Q: What does r²SCAN + spin-orbit coupling give for electrons in ZnV2O6 in Pbcn?
A: The 600 K Seebeck coefficient when doped to 1e+18 carriers per cubic centimeter is -803 uV/K, the 600 K Seebeck coefficient when doped to 1e+19 carriers per cubic centimeter is -605 uV/K, the 600 K Seebeck coefficient when doped to 1e+20 carriers per cubic centimeter is -407 uV/K and the 600 K Seebeck coefficient when doped to 1e+21 carriers per cubic centimeter is -217 uV/K.

Q: What does r²SCAN with HSE06 band edges give for Al on Hf's site in Sr4Hf3SnO12 in P-1 (site 1a at 0 0 0) (remark: further charges may be stable)?
A: The number of unpaired electrons in the 0 charge state is 1 and the number of unpaired electrons in the -1 charge state is 0.00.

Task: estimate the r²SCAN result for Pd2Pt3Ag in P-3m1.
Answer: Fermi-level density of states 1.30 per eV per atom

Q: What does r²SCAN+rVV10 with HSE06 band edges give for the K2S3(110) (Cmc21)/GeTe(111) (Fm-3m) heterojunction?
A: The barrier height for holes going from K2S3 to GeTe is -1.00 eV and the barrier height for electrons going from GeTe to K2S3 is 1.08 eV.

Q: What does r²SCAN give for CaZnBi2 in P4/nmm, No. 129?
A: The mean energy for a set of vacant lattice sites is 0.46 eV.

Task: estimate the r²SCAN+rVV10 result for BaS(100) (Fm-3m) covered by ZrS(001) (P4/nmm) (remark: this method failed a lab check: work of separation).
Answer: interfacial work of separation 0.443 J m⁻²

Task: estimate the r²SCAN+rVV10 result for CsEuSiS4 in P212121.
Answer: bulk modulus 24 GPa

Task: estimate the HSE result for C13H16O4S in P21, No. 4.
Answer: calculated band-gap energy 4.79 eV